First-principles data

## HgInPSe (R3m)
HSE results
maximum directional lattice thermal conductivity κ_lat at room temperature (BTE with HSE06 force constants): 3.42 W/mK

## Hg4Mg3Se2Te5 (R3m)
SOGGA results
formation energy: -0.43 eV per atom

## CaPd2F6 (C2/c)
r²SCAN results
atomic volume: 15.2 Å³/atom

## non-crystalline Ge22Sb20Se19S39
r²SCAN+rVV10 results
remark: a learned potential made the glass
high-frequency dielectric constant: 8.25
static dielectric constant: 16.8

## Sr2NCl (R-3m), electrons
HSE06+SOC results
thermoelectric power at 600 K and a carrier density of 1e+18 cm⁻³: -619 μV/K
thermoelectric power at 600 K and a carrier density of 1e+19 cm⁻³: -421 μV/K
thermoelectric power at 600 K and a carrier density of 1e+20 cm⁻³: -230 μV/K
thermoelectric power at 600 K and a carrier density of 1e+21 cm⁻³: -82 μV/K

## MgF2(101) deposited on FeF2(101)
r²SCAN+rVV10 with HSE06 band edges results
barrier height for holes going from MgF2 to FeF2: -4.62 eV
barrier height for electrons going from FeF2 to MgF2: 1.30 eV

## copper indium plutonium sulfide (CuInPuS3) (Cmcm)
r²SCAN results
energy above the hull (EAH): 118 meV/atom
atomization energy per atom: 4.18 eV per atom
crystal density: 6.12 g/cm³
formation energy E_f calculated with spin–orbit coupling (SOC): -1.111 eV per atom

## Mo-Cr compound Mo5Cr4 (I4/mmm)
r²SCAN results
atomic volume: 14.5 Å³/atom

## Y-Pd-Au compound YPd4Au2 (I4/mmm)
r²SCAN results
theoretical band gap with SOC: 0.00 eV

## sodium chromium oxide (Na4CrO4) (P-1)
r²SCAN+U results
saturation magnetisation μ_0M_s: 0.19 T

## TaS2 (R-3m)
r²SCAN+rVV10 results
average volume of tantalum atoms by Bader partitioning: 12.1 Å³
average volume of sulfur atoms by Bader partitioning: 23.8 Å³

## Mg3ZnO4 (Pm-3m), temperature: 300
r²SCAN results
phonon thermal conductivity along the c axis at room temperature from r2SCAN Boltzmann transport calculations: 23.03 W/mK

## dysprosium molybdenum oxide (Dy2MoO6) (C2/c)
r²SCAN results
mean atoms-in-molecules (AIM) charge on Dy: 2.24 e
mean atoms-in-molecules (AIM) charge on Mo: 2.81 e
mean atoms-in-molecules (AIM) charge on O: -1.21 e

## ZnAl2GeN4 (I-42m), Li on Zn's site
DD-RSH-CAM results
remark: further charges may be stable
(0/−) thermodynamic transition level above the valence band edge: 1.41 eV
(0/−) thermodynamic transition level below the conduction band edge: 3.47 eV

## ZrNiSi (C2/m)
SevenNet-0 (machine-learned potential) results
compression modulus: 155 GPa

## (N2H6)Br2·2H2O (P2_1/c)
HSE results
theoretical band gap: 5.85 eV